| compound | symmetry | system | functional | remark | result |
|---|---|---|---|---|---|
| Rb3LaSm2S6 | C2/m | - | r²SCAN+rVV10 | - | formation energy from the elements -2.17 eV atom⁻¹ |
| Rb3NdHo2Te6 | C2/m | - | r²SCAN+rVV10 shifted to the HSE06 gap | 4f levels left out | computed energy difference ΔE (absorption onset minus band gap) 0.88 eV; optical absorption edge at 10 μm⁻¹ (direct transitions only) 2.91 eV; coefficient of direct absorption for 589 nm light 0.00 per μm; maximum theoretical PV efficiency for a 0.5-micrometer-thick absorber (direct absorption only) 4.7 % |
| BaSrAg2S2F2 | P4mm | - | r²SCAN + SOC | - | undoped Seebeck coefficient α at 900 K (scattering rate ∝ DOS) -953 uV/K |
| CuAu-ordered CuAlS2 | - | S vacancy defect (v_S) | DD-RSH-CAM | - | (+2/0) thermodynamic transition level above the valence band edge 0.82 eV; (+2/0) thermodynamic transition level below the conduction band edge 2.68 eV; (0/−1) thermodynamic transition level above the valence band edge 2.32 eV; (0/−1) thermodynamic transition level below the conduction band edge 1.19 eV |
| NaTlF4 | P3121, #152 | - | HSE06 | - | computed minimum direct energy gap 4.28 eV; computed E_g^SOC 4.23 eV; computed SOC-corrected minimum direct gap 4.25 eV |
| BiAuOS | C2/m, #12 | n-type carriers | r²SCAN + SOC | The undoped crystal's own electrons and holes change the coefficient by 10 μV/K or more up to 10¹⁹ per cm³ at 300 K, up to 10²⁰ at 600 K and up to 10²⁰ at 900 K, and the second set's often at heavier doping and lower temperature too. Those values, of which some even have their sign reversed, hang on the overlap, and on giving electrons and holes the same relaxation time. r2SCAN can close a real gap. HSE06 gives these bands a gap of 0.03 eV | (PF/τ)_max (300 K) 1.8 ×10¹⁰ W/(m K² s); (PF/τ)_max (600 K) 7.4 ×10¹⁰ W/(m K² s); (PF/τ)_max (900 K) 17 ×10¹⁰ W/(m K² s) |
| Mn2TiSi | Fm-3m | - | r2SCAN | - | ε_1 at 633 nm 21; dielectric loss factor ε″ at 633 nm wavelength 26 |
| Fe6PtPd | Fm-3m, #225 | - | PBEsol | - | a 7.343 Å; crystal density 10.68 g/cm^3; mean distance to the closest neighbouring atom 2.596 Å |